Simulation summary

r2SCAN predicts that CoNiRh [#11] has a convex hull distance ΔE_hull of 41 meV atom⁻¹, an atomization energy per atom of 4.92 eV per atom, a total DOS at the Fermi energy of 0.94 per eV per atom, a band-structure Sommerfeld coefficient γ_band of 6.63 mJ/(mol K²) and a calculated density of 10.22 g/cm3.
r2SCAN+rVV10 predicts that NaBaP [#189] has a constant-volume heat capacity at 50 K of 26.7 J/(mol K), a constant-volume heat capacity at 100 K of 52.8 J/(mol K), a constant-volume heat capacity at 200 K of 68.1 J/(mol K), a constant-volume heat capacity at 298 K of 71.7 J/(mol K), a constant-volume heat capacity at 600 K of 74.1 J/(mol K) and a constant-volume heat capacity at 1000 K of 74.4 J/(mol K).
r2SCAN gives Ag2Zn3Al2 [#12] a convex hull distance ΔE_hull of 61 meV atom⁻¹, an atomization energy per atom of 2.45 eV per atom, a total DOS at the Fermi energy of 0.28 per eV per atom, a band-structure Sommerfeld coefficient γ_band of 4.62 mJ/(mol K²) and a calculated density of 7.06 g/cm3.
r2SCAN predicts that ScHf2NbN4 [#10] has a convex hull distance ΔE_hull of 74 meV atom⁻¹, an atomization energy per atom of 7.11 eV per atom, a total DOS at the Fermi energy of 0.32 per eV per atom, a band-structure Sommerfeld coefficient γ_band of 6.00 mJ/(mol K²), a calculated density of 10.12 g/cm3 and a formation energy per atom including spin-orbit coupling of -1.820 eV per atom.
r2SCAN gives Co4Ga [#2] a convex hull distance ΔE_hull of 52 meV atom⁻¹, an atomization energy per atom of 4.37 eV per atom, a total DOS at the Fermi energy of 0.69 per eV per atom, a band-structure Sommerfeld coefficient γ_band of 8.20 mJ/(mol K²) and a calculated density of 8.90 g/cm3.
r2SCAN+rVV10 gives Y5CoBi2 [#62] a convex hull distance ΔE_hull of 0.0 meV atom⁻¹, an atomization energy per atom of 4.62 eV per atom, a total DOS at the Fermi energy of 0.50 per eV per atom, a band-structure Sommerfeld coefficient γ_band of 9.44 mJ/(mol K²), a calculated density of 7.00 g/cm3 and a formation energy per atom including spin-orbit coupling of -0.627 eV per atom.
PET-OMAD-S (machine-learned potential) predicts that Ga2STe2 [Imm2] has a wavenumber of the lowest-lying optical phonon at the Brillouin zone centre (negative if imaginary) of 60.33 1/cm, an average linear thermal expansion coefficient at 300 K of 12.82 ×10⁻⁶ K⁻¹, a Grüneisen parameter at 300 K of 0.605, a constant-pressure heat capacity at 300 K of 118.65 J/(mol K) and an entropy at 298.15 K of 196.05 J/(mol K).
r2SCAN predicts that ZrMnFe [Amm2] has a convex hull distance ΔE_hull of 43 meV atom⁻¹, an atomization energy per atom of 4.67 eV per atom, a total DOS at the Fermi energy of 0.60 per eV per atom, a band-structure Sommerfeld coefficient γ_band of 4.23 mJ/(mol K²) and a calculated density of 7.15 g/cm3.
r2SCAN gives Ag5Zn2 [C2/c] a convex hull distance ΔE_hull of 18 meV atom⁻¹, an atomization energy per atom of 2.48 eV per atom, a total DOS at the Fermi energy of 0.24 per eV per atom, a band-structure Sommerfeld coefficient γ_band of 3.99 mJ/(mol K²) and a calculated density of 9.73 g/cm3.
PBEsol+DMFT predicts that PdPtCu2O4 [#10] has a Sommerfeld coefficient γ of 35.672 mJ/(mol K²).
PBEsol, quasi-harmonic to first order, at constant pressure, with the electrons' part, if any gives quaternary Heusler MnCoNiSn [F-43m] a constant-pressure heat capacity at 300 K calculated with PBEsol of 97.6 J/(mol K).
r2SCAN gives ThSiSe [#139] a convex hull distance ΔE_hull of 18 meV atom⁻¹, an atomization energy per atom of 5.73 eV per atom, a total DOS at the Fermi energy of 0.13 per eV per atom, a band-structure Sommerfeld coefficient γ_band of 0.93 mJ/(mol K²), a calculated density of 7.92 g/cm3 and a formation energy per atom including spin-orbit coupling of -1.347 eV per atom. Experiment gives ThSiSe (tetragonal, P4/nmm) a density of 7.99 g/cm³ (X-ray density).